Calculated properties

- tetragonal Y2AuAl8 (P4/mmm): r2SCAN meta-GGA density of states at the Fermi energy including spin-orbit interaction 0.35 per eV per atom
- monoclinic La3Pt2Ge4 (C2/m): r2SCAN meta-GGA density of states at the Fermi energy including spin-orbit interaction 0.45 per eV per atom
- orthorhombic CaNiAu (Imma): r2SCAN meta-GGA density of states at the Fermi energy including spin-orbit interaction 0.38 per eV per atom
- HfTi2TaN4 (P2/m): r2SCAN meta-GGA density of states at the Fermi energy including spin-orbit interaction 0.41 per eV per atom, E_coh (SOC) 6.93 eV per atom